Computed values

## amorphous iron-silicon-boron (73 at.% Fe, 5 at.% Si and 22 at.% B)
r2SCAN results
remark: a learned potential made the glass
specific mass: 7.10 g/cm^3

## tetragonal SnMgP2 in I-42d, +3.6% uniaxial deformation along [110], cell otherwise fixed
PBEsol results
lowest optical phonon frequency at Γ (imaginary shown as negative): 85.05 cm-1

## RbTlHfS3 in P21/m
r2SCAN+rVV10 results
mean Bader effective charge Q_B of Rb: 0.80 e
mean Bader effective charge Q_B of Tl: 0.56 e
mean Bader effective charge Q_B of Hf: 2.25 e
mean Bader effective charge Q_B of S: -1.21 e

## triclinic ZnHg2KF8 in P-1
r2SCAN results
local magnetic moment on Hg: 0.14 Bohr magnetons
local magnetic moment on Zn: 0.09 Bohr magnetons

## hexagonal MnCN2 in P6_3/mmc
r2SCAN results
total magnetic moment per atom: 0.00 μB per atom

## orthorhombic AlZnTi3 in Cmcm
r2SCAN results
mean Bader effective charge Q_B of Ti: 0.59 e
mean Bader effective charge Q_B of Zn: -1.27 e
mean Bader effective charge Q_B of Al: -0.50 e

## Hg5SSeTe3 in R3m
Stillinger-Weber (force field) results
remark: without LO-TO splitting
highest Γ-point phonon frequency: 319 cm-1

## rhombohedral Mg17Ba2 (11-23) in R-3m
r2SCAN+rVV10 results
E_surf: 0.81 J/m²

## rhombohedral WMn3O6 in R-3
HSE06, on the structure from r2SCAN+U+rVV10 results
ion-clamped dielectric constant: 4.78

## triclinic AmSe2At2 in P-1
r2SCAN+rVV10 results
At 6p-band center vs. E_F (occupied states): -1.79 eV

## amorphous germanium-antimony-tellurium-selenium (35 at.% Ge, 14 at.% Sb, 22 at.% Te and 29 at.% Se)
r2SCAN+rVV10 results
remark: a learned potential made the glass
gravimetric density: 5.292 g/cm^3
Young's modulus: 28.074 GPa
mean coordination number: 2.903
bond length (mean): 2.638 Å
formation energy: -0.051 eV per atom

## rhombohedral SrHfB2O6 in R-3, evaluated at temperature T = 300 K
r2SCAN results
median phonon MFP for thermal transport: 23 nm
median v_g of heat-carrying phonons: 2.6 km/s
median lifetime of heat-carrying phonons: 7.0 ps

## orthorhombic PuZnRbSe3 in Cmcm
r2SCAN+rVV10 results
volume: 29.1 Å³ per atom

## Cu2MnAlTe4 in I-42m
r2SCAN+rVV10 results
magnitude of e²qQ/h at the Mn site: 5.29 MHz
highest pure quadrupole resonance frequency of manganese: 1.59 MHz
electric field gradient (EFG) V_zz at aluminum nuclei: -0.15 ×10²¹ V/m²
(V_xx − V_yy)/V_zz at the Al site: 0.00
magnitude of e²qQ/h at the Al site: 0.544 MHz
highest pure quadrupole resonance frequency of aluminum: 0.163 MHz

## monoclinic ZnRh2Ni2 in C2/m
r2SCAN results
n(Ni 3d) per atom summed over filled states: 8.8
Ni 3d-band center vs. E_F (occupied states): -2.04 eV
n(Rh 4d) per atom summed over filled states: 8.4
Rh 4d-band center vs. E_F (occupied states): -2.80 eV
n(Zn 3d) per atom summed over filled states: 10
Zn 3d-band center vs. E_F (occupied states): -7.23 eV

## tetragonal BeMgSi2As4 in I-4, evaluated at temperature T = 600 K
r2SCAN results
grain-interior phonon thermal conductivity parallel to a at 100 nm grain size: 7.0 W/m-K
b-axis lattice thermal conductivity of a single 100 nm grain: 7.0 W/m-K
intragranular κ_lat along the c axis (grain size 100 nm): 6.3 W/m-K